| Crystal | Space group | System | Theory | Remark | Heat of formation [eV per atom] | experimental value |
|---|---|---|---|---|---|---|
| Sr3Zn2Sn2 | Immm, orthorhombic | - | SevenNet-0 (machine-learned potential) | - | -0.56 | - |
| C16H14CdN2O6 | C2/c, monoclinic | - | r2SCAN+rVV10 | - | -0.38 | - |
| Li5Tl2 | R-3m, rhombohedral | - | r²SCAN | - | -0.27 | - |
| Mn2GaC | R-3m, rhombohedral | - | r²SCAN | - | -0.14 | - |
| Yb2YTaO7 | Cmcm | - | r²SCAN | - | -3.52 | - |
| CsNa2InBr6 | R3 | - | r2SCAN+rVV10 | - | -1.50 | - |
| K3Li4Ba4Zn4GaF24 | R3m | - | r²SCAN | - | -3.23 | - |
| chalcopyrite LiAlTe2 | - | - | PET-OMAD-S (machine-learned potential) | - | -0.66 | - |
| Nb3V4Fe2 | P-1 | - | r²SCAN | - | -0.07 | - |
| C13H17NO4S | P21, monoclinic | - | r2SCAN+rVV10 | - | -0.23 | - |
| CsBO2 | R-3c, rhombohedral | - | r²SCAN | - | -2.43 | formation enthalpy = -972 kJ/mol (298 K) |
| Nb2RhAl3 | P63/mmc, hexagonal | - | PET-OMat-S (machine-learned potential) | - | -0.60 | - |
| Ti4CuAg | P4/mmm, tetragonal | - | MACE-MPA-0 (machine-learned potential) | - | -0.09 | - |
| NaCl-type HfC | - | - | GGA-PBEsol | - | -0.99 | formation enthalpy = -208 kJ/mol (fcc metal sublattice, 298 K) |
| HfTiSe3Te | Pm, monoclinic | - | r²SCAN | doubtful: it includes the strain energy of another functional's geometry | -1.28 | - |
| CuNbO4 | P21/m, monoclinic | - | r²SCAN | - | -1.96 | - |
| LiYTe2 | R-3m, rhombohedral | - | GGA-PBEsol | - | -1.32 | - |
| TiFeSi | Pnma, orthorhombic | - | r²SCAN | - | -0.65 | - |
| sarcopside-type Fe3(PO4)2 | - | - | r2SCAN+U | - | -2.16 | - |
| SrTiV2O8 | C2/m | - | r²SCAN | - | -2.97 | - |
| W3MoTe4Se4 | P3m1, trigonal | - | r2SCAN+rVV10 | - | -0.37 | - |
| CdCN3H6I3 | Cc, monoclinic | - | r2SCAN+rVV10 | - | -0.45 | - |
| wurtz-stannite AgCd2GaS4 | - | - | LAK | - | -0.84 | - |
| Mn2NiPtSb2 | R3m, rhombohedral | - | r²SCAN | - | -0.48 | - |
| Al5N3PAs | R3m, rhombohedral | - | HSE | doubtful: it includes the strain energy of another functional's geometry | -0.79 | - |
| K4Sb3 | Cmcm | - | r2SCAN+rVV10 | - | -0.56 | - |
| In4AlN4Sb | R3m, rhombohedral | - | PET-OMat-S (machine-learned potential) | - | 0.04 | - |
| BaYAgSe3 | Cmcm, orthorhombic | - | r2SCAN+rVV10 | - | -1.82 | - |
| Na3BiO(OH)4·2H2O | P-1, triclinic | - | r2SCAN+rVV10 | - | -1.33 | - |
| Mo3Al5 | Fmm2, orthorhombic | - | r²SCAN | - | -0.17 | - |
| MgMo3O6 | C2 | - | r2SCAN+U | - | -2.15 | - |
| Nb0.75Mn0.25B2 | P6/mmm, hexagonal | randomly substituted solid solution | r²SCAN | - | -0.64 | - |